{"compound": "Ge16Se49Te35 glass", "method": "r2SCAN with HSE06's shift", "remark": "a learned potential made the glass", "refractive index at 1550 nm": 3.171}
{"compound": "As11Se89 glass", "method": "r2SCAN with HSE06's shift", "remark": "a learned potential made the glass", "refractive index at 1550 nm": 2.704}
{"compound": "Ge30Ga25Te45 glass", "method": "r2SCAN with HSE06's shift", "remark": "a learned potential made the glass", "refractive index at 1550 nm": 4.064}
{"compound": "Sb21As19Se35Te25 glass", "method": "r2SCAN with HSE06's shift", "remark": "a learned potential made the glass", "refractive index at 1550 nm": 3.721}
{"compound": "Ge25Se38Te37 glass", "method": "r2SCAN with HSE06's shift", "remark": "a learned potential made the glass", "refractive index at 1550 nm": 3.153}
{"compound": "amorphous As29Ge21Se50", "method": "r2SCAN with HSE06's shift", "remark": "a learned potential made the glass", "refractive index at 1550 nm": 2.836}